Simulation summary

[r²SCAN+U] layered MnLi₂O₃ (space group C2/m, No. 12): volume of the unit cell (Z = 4) = 197.3 Å³
[PBE] monoclinic Ir₂La₅ (space group C2/c, No. 15): volume of the unit cell = 859.6 Å³, number of atoms in the cell = 28, volume per atom = 30.70 Å³
[r2SCAN] orthorhombic Cu₂WBa (space group Pmma, No. 51): volume of the unit cell = 1798 Å³, number of atoms in the cell = 80
[PBEsol] trigonal Cu₂AuMg₃ (space group P3̄m1, No. 164): volume of the unit cell (Z = 1) = 94.93 Å³
[r2SCAN] Na2LiSn (space group R-3m): volume of the unit cell (hexagonal axes, 24 atoms) = 581.8 Å³
[r2SCAN] trigonal Au₃FrS₂ (space group P3̄m1, No. 164): volume of the unit cell = 185.5 Å³, number of formula units Z = 1, volume per atom = 30.91 Å³
[PBEsol] Hf3Zr3P2As2 (space group Cm): volume of the unit cell = 386.0 Å³, number of formula units Z = 2
[LDA] Pb2In2S3Po2 (space group P-3m1): volume of the unit cell (Z = 1) = 240.5 Å³
[HSE06] tetragonal Zn₂RhLa₃ (space group P4/mmm, No. 123): volume of the unit cell (Z = 1) = 153.6 Å³
[r2SCAN] tetragonal GaZnPt (space group P4/nmm, No. 129): volume of the unit cell = 103.7 Å³, number of formula units Z = 2
[PBE] Ta3Co (space group Pnma): volume of the unit cell (Z = 4) = 266.4 Å³, volume per atom = 16.65 Å³
[BEEF-vdW] tetragonal K₂TeBr₄ (space group I4/mmm, No. 139): volume of the unit cell (Z = 2) = 545.6 Å³
[r2SCAN] orthorhombic AlGaNP (space group P222₁, No. 17): volume of the unit cell = 121.1 Å³, number of formula units Z = 2
[TPSS] antiperovskite PtFe₃N: volume of the unit cell = 56.49 Å³, number of formula units Z = 1, volume per atom = 11.30 Å³
[PET-OMat-S (machine-learned potential)] monoclinic Sc₅YN₆ (space group C2/m, No. 12): volume of the unit cell (Z = 2) = 290.1 Å³
[r2SCAN] CaMg3Zn8 (space group P3m1): volume of the unit cell (12 atoms) = 202.8 Å³
[r2SCAN] orthorhombic Pd₂Rh (space group Immm, No. 71): volume of the unit cell (Z = 2) = 88.38 Å³
[r²SCAN+U] monoclinic W₂SrO₆ (space group C2/m, No. 12): volume of the unit cell (Z = 2) = 259.0 Å³, volume per atom = 14.39 Å³
[r2SCAN] triclinic TiFe₂La₂Ca₂KSbO₁₂ (space group P1̄, No. 2): volume of the unit cell (Z = 2) = 575.4 Å³, volume per atom = 13.70 Å³
[revPBE0] orthorhombic SnPb₄S₃Te₂ (space group Imm2, No. 44): volume of the unit cell = 616.5 Å³, number of formula units Z = 2
[rev-vdW-DF2] trigonal GaSnAgF₆ (space group P3, No. 143): volume of the unit cell = 123.8 Å³, number of formula units Z = 1
[PBEsol] fluorite hafnium(IV) oxide: volume of the unit cell (12 atoms) = 128.3 Å³
[LDA] orthorhombic titanium disulphide (space group Pbcn, No. 60): volume of the unit cell (Z = 4) = 211.6 Å³
[r2SCAN] orthorhombic HfK₂HF₅ (space group Amm2, No. 38): volume of the unit cell (Z = 2) = 237.8 Å³, volume per atom = 13.21 Å³